Formula	Space group	Functional	Result
K2CoI5	I4mm, no. 107	r2SCAN+U+rVV10	unit cell volume (Z = 2) 637.9 Å³
Li4Sm3HoSe8	R-3m	DFT (r2SCAN)	conventional cell volume (hexagonal axes) 1146 Å³; number of atoms in the cell 48; volume per atom 23.88 Å³
rock-salt calcium monosulfide	Fm-3m, no. 225	PBE+D3	unit cell volume (8 atoms) 182.1 Å³
LuAg2	P6/mmm, no. 191	PET-MAD-S 1.6 (machine-learned potential)	cell volume (3 atoms) 61.92 Å³
Ga7Al	P-6m2, no. 187	PET-MAD-S 1.6 (machine-learned potential)	volume of the unit cell 138.7 Å³; number of formula units Z 1
SnSi3	P3m1, no. 156	GFN1-xTB (tight binding)	volume of the conventional unit cell 96.46 Å³; number of formula units Z 1
V5Au7	C2/m, no. 12	PET-OMat-S (machine-learned potential)	volume of the conventional unit cell 384.6 Å³; number of formula units Z 2; volume per atom 16.02 Å³
TiSi2	P21/m	hybrid DFT (HSE06)	cell volume (6 atoms) 84.04 Å³
FeNi2Au	R-3m, no. 166	DFT (r2SCAN)	cell volume V (hexagonal axes, 12 atoms) 156.7 Å³; volume per atom 13.06 Å³
W2GeSi3	Amm2	DFT (r2SCAN)	volume of the conventional unit cell 165.8 Å³; number of formula units Z 2; volume per atom 13.82 Å³
Ga2Se2Te	R3m, no. 160	PBE+D3(BJ)	volume of the conventional unit cell (hexagonal axes) 345.1 Å³; number of formula units Z 3
Rb2NaRuBr6	I4/m, no. 87	r2SCAN+rVV10	cell volume V (Z = 2) 602.0 Å³; volume per atom 30.10 Å³
Pt4S3SeTe4	P3m1, no. 156	r2SCAN+rVV10	unit cell volume 267.3 Å³; number of atoms in the cell 12
BGGSe	P1, no. 1	r2SCAN+rVV10	cell volume (10 atoms) 266.1 Å³
ZrMn4As2	P42/mnm	DFT (r2SCAN)	volume of the unit cell 210.1 Å³; number of atoms in the cell 14; volume per atom 15.01 Å³
InGa6P7	Imm2	hybrid DFT (HSE06)	unit cell volume 590.7 Å³; number of atoms in the cell 28
Cu3PTe4	P-43m, no. 215	DFT-PBEsol	unit cell volume 200.6 Å³; number of atoms in the cell 8; volume per atom 25.08 Å³
Li4AgCuP2	R3m, no. 160	PET-MAD-S 1.6 (machine-learned potential)	volume of the unit cell (hexagonal axes) 313.9 Å³; number of formula units Z 3
MgMn2O3	C2/m, no. 12	DFT-PBEsol	cell volume 121.1 Å³; number of formula units Z 2
monoclinic copper germanium sulphide	Cc, no. 9	DFT-PBEsol	unit cell volume (Z = 4) 428.2 Å³
Ca2SBr2	P-3m1, no. 164	r2SCAN+rVV10	volume of the conventional unit cell (5 atoms) 140.6 Å³; volume per atom 28.11 Å³
TiPtS4	P-3m1, no. 164	r2SCAN+rVV10	volume of the unit cell (Z = 1) 116.0 Å³; volume per atom 19.33 Å³
Sc2Ga2As3N	I4/mmm, no. 139	DFT (r2SCAN)	unit cell volume (16 atoms) 285.5 Å³
PdPt3O3Te	Pm	DFT (r2SCAN)	unit cell volume 126.7 Å³; number of formula units Z 1; volume per atom 15.84 Å³